Computed values

crystal; symmetry; functional; width of hyperbolic range [eV]; mean interband ε2 from 800 to 2500 nm
Zn6LaSr5; Cmmm, No. 65; DFT (r2SCAN); 0.00; 34
In2Au4AgBa; R-3m, No. 166; DFT (r2SCAN); 0.34; 28
In4AgPd3Sr2; P-4m2, No. 115; DFT (r2SCAN); 0.00; 37
Ba3CaZn3; Cmcm; DFT (r2SCAN); 0.00; 37